First-principles data

Q: What does r²SCAN give for the 237Np Mössbauer spectrum of Ba$_3$Np$_2$O$_9$Sc [Cm, no. 8]?
A: The average Mössbauer isomer shift (IS) referenced to NpAl$_2$ is -26 mm/s.

Q: What does r²SCAN give for InPdTi [Cmcm, no. 63] (remark: metallic, and in good metals electrons carry most of the heat)?
A: The B/G is 2.88, the longitudinal elastic wave velocity (v$_l$) is 4.63 km/s, the transverse speed of sound is 2.25 km/s, the average elastic wave velocity v$_m$ is 2.53 km/s, the T$_D$ is 291 K and the κ$_{min}$ is 0.76 W/m·K.

Q: What does r²SCAN give for AuBaPPd$_2$ [P4/nmm, no. 129]?
A: The average Bader charge of Ba is 1.36 e, the average Bader charge of Pd is -0.24 e, the average Bader charge of Au is -0.50 e and the average Bader charge of P is -0.39 e.

Q: What does r²SCAN give for Bi$_2$O$_8$RuY [Cmmm, no. 65]?
A: The n(Ru 4d) per atom summed over filled states is 5.6, the occupied Ru 4d band centre relative to E$_F$ is -4.44 eV, the n(O 2p) per atom summed over filled states is 4.9 and the occupied O 2p band centre relative to E$_F$ is -3.61 eV.

Q: What does r²SCAN give for Sr2CeO4 [Pbam] (at 600 K)?
A: The lattice thermal conductivity along the a axis is 2.8 W/m·K, the b-axis lattice thermal conductivity is 2.7 W/m·K and the phonon thermal conductivity parallel to c is 3.9 W/m·K.

Task: estimate the r2SCAN+D3 result for NbAsO4 [P21/c].
Answer: mean atomic volume 13.3 Å³ per atom

Task: estimate the r2SCAN and HSE06 result for AlLa$_3$S$_7$V [P6$_3$, no. 173].
Answer: ω$_{LO}$,max 490 cm^-1

Q: What does HSE06 give for Cu6TiNbSe8 [P-42m]?
A: The size of the largest magnetic moment inside any copper atomic sphere is 0.14 μ_B.